According to PET-OMAD-S (machine-learned potential), Y$_2$ZnCu (Fm$\bar{3}$m) has a volume of the conventional unit cell of 336.0 Å³, a number of atoms in the cell of 16 and a volume per atom of 21.00 Å³.
At the r2SCAN level, LaNiO$_6$Cl (P312) (remark: not the ground state) shows a conventional cell volume (9 atoms) of 107.0 Å³ and a volume per atom of 11.89 Å³.
At the r2SCAN level, Dy$_3$Hg$_3$Sn$_2$ (Cmcm) shows a unit-cell volume (32 atoms) of 793.0 Å³ and a volume per atom of 24.78 Å³.
According to r2SCAN+U, Ca$_2$Ni$_2$O$_5$ (Pbam) has a conventional cell volume of 200.3 Å³ and a number of atoms in the cell of 18.
At the PBEsol level, Mg$_2$HgSeTe$_2$ (I$\bar{4}$m2) shows a unit cell volume of 374.1 Å³ and a number of formula units Z of 2.
At the r2SCAN level, TaPtGa (F$\bar{4}$3m) shows a unit-cell volume of 217.8 Å³ and a number of formula units Z of 4.
At the r2SCAN level, SrPdZn$_4$ (F$\bar{4}$3m) shows a unit-cell volume of 409.9 Å³, a number of formula units Z of 4 and a volume per atom of 17.08 Å³.
At the MACE-MPA-0 (machine-learned potential) level, Cd$_2$La$_2$CuAgP$_4$ (Cm) shows a unit cell volume of 444.2 Å³ and a number of formula units Z of 2.
At the SevenNet-l3i5 (machine-learned potential) level, Fe$_2$RuZn$_3$ (P4/mmm) (remark: doubtful: it relaxed to a cell whose proportions differ from the given one's by over 8%) shows a conventional cell volume of 79.49 Å³ and a number of atoms in the cell of 6.
According to rev-vdW-DF2, Co$_3$Ni$_2$Ru (P$\bar{3}$m1) has a unit cell volume of 67.64 Å³ and a number of atoms in the cell of 6.
According to PBE, Nb$_2$MnCoSb$_2$ (R3m) has a conventional cell volume (hexagonal axes, Z = 3) of 320.5 Å³.
At the PBEsol level, Sc$_2$Te$_3$ (C2/m) shows a cell volume of 570.3 Å³ and a number of atoms in the cell of 20.
At the SevenNet-l3i5 (machine-learned potential) level, Y6Cu2ZnAg3 (I4mm) shows a conventional cell volume (Z = 2) of 552.4 Å³ and a volume per atom of 23.02 Å³.
At the GAM level, InGa$_4$Sb$_2$P$_3$ (Cm) shows a volume of the conventional unit cell of 515.4 Å³ and a number of atoms in the cell of 20.
According to r2SCAN, BaCoS2O8 (C2/m) has a conventional cell volume of 332.9 Å³, a number of formula units Z of 2 and a volume per atom of 13.87 Å³.
At the r2SCAN level, HgF$_2$ (P$\bar{6}$m2) shows a unit-cell volume of 278.3 Å³ and a number of formula units Z of 6.
According to r2SCAN+rVV10, ZnBePN$_3$ (Cc) has a volume of the unit cell of 215.5 Å³ and a number of formula units Z of 4.
According to r2SCAN, SrGaF6 (Fm-3m) has a unit-cell volume of 632.0 Å³ and a number of atoms in the cell of 32.
According to r2SCAN, dysprosium indium oxide (DyIn3O6) (I212121) has a unit cell volume (80 atoms) of 1084 Å³.
At the vdW-DF-cx level, Sn$_3$GeSi (R3m) shows a volume of the unit cell (hexagonal axes, 30 atoms) of 900.4 Å³.
According to r2SCAN+rVV10, ordered Rb0.5KNa0.5Mg3SnO6 (#12) has a conventional cell volume (48 atoms) of 558.7 Å³.
According to PBE+D3, AuAlI4 (R-3m) has a unit cell volume (hexagonal axes) of 602.8 Å³ and a number of formula units Z of 3.
According to r2SCAN+U+rVV10, Fe$_2$O$_3$ (Cmc2$_1$) has a volume of the unit cell (Z = 4) of 312.2 Å³ and a volume per atom of 15.61 Å³.
At the PBE+U level, AgCdVF6 (P-31c) shows a volume of the conventional unit cell of 265.7 Å³ and a number of formula units Z of 2.
According to r2SCAN+rVV10, La$_2$Ir$_2$Br (P$\bar{6}$m2) has a conventional cell volume of 134.8 Å³ and a number of atoms in the cell of 5.
According to PBE, AlB2-type HfB2 (P6/mmm) has a unit-cell volume (3 atoms) of 29.67 Å³.
According to r2SCAN, Rb$_2$ZrBr$_5$I (I4mm) has a volume of the unit cell (Z = 2) of 658.6 Å³.
According to rev-vdW-DF2, MoSn$_3$S$_6$Se$_2$ (Pm) has a unit-cell volume (12 atoms) of 275.8 Å³.
According to r2SCAN+D3(BJ), C4H4O2 (P21) (remark: doubtful: two programs disagree under rVV10) has a cell volume V (Z = 2) of 195.2 Å³ and a volume per atom of 9.760 Å³.
At the r2SCAN+rVV10 level, Si$_2$H$_7$NS (Cc) shows a volume of the conventional unit cell of 522.9 Å³ and a number of formula units Z of 4.
According to PBEsol, CaLaNi$_2$O$_6$ (Fm$\bar{3}$m) has a conventional cell volume of 419.3 Å³ and a number of formula units Z of 4.
At the LDA level, LiLuS$_2$ (I4$_1$/amd) shows a unit cell volume (Z = 4) of 291.1 Å³ and a volume per atom of 18.19 Å³.